DFT (r2SCAN) run on Mo2ReSi6 (Immm) finished: volume of the conventional unit cell (18 atoms) = 238.0 Å³
DFT (r2SCAN) run on LaRh₃Sb (Cmcm) finished: volume of the conventional unit cell (20 atoms) = 384.2 Å³
DFT (PBEsol) run on In5AlP6 (Pm) finished: volume of the conventional unit cell = 293.8 Å³, number of formula units Z = 1
r2SCAN+D4 run on TmOBr (R-3m) finished: volume of the conventional unit cell (hexagonal axes) = 360.0 Å³, number of formula units Z = 6
PET-OMat-S (machine-learned potential) run on K4I2BrCl (I4/mmm) finished: volume of the conventional unit cell = 580.5 Å³, number of formula units Z = 2, volume per atom = 36.28 Å³
DFT (r2SCAN) run on EuN₂Ti (Fd3̄m) finished: volume of the conventional unit cell = 786.6 Å³, number of formula units Z = 16
MACE-MPA-0 (machine-learned potential) run on CsAu3Se2 (P-3m1) finished: volume of the conventional unit cell = 203.7 Å³, number of formula units Z = 1, volume per atom = 33.95 Å³
DFT-LDA run on HNTi (F4̄3m) finished: volume of the conventional unit cell (Z = 4) = 97.17 Å³, volume per atom = 8.098 Å³